crystal & space group & case & method & remark & maximum zone-center phonon frequency (no LO-TO splitting) [cm-1] \\
\hline
Bi3AsS2Se4 & Cm & - & r2SCAN+D3(BJ) & without LO-TO splitting & 244 \\
V3Mo2 & R-3m & under uniaxial strain of -0.75% in the [0001] direction & hybrid DFT (HSE06) & without LO-TO splitting & 284 \\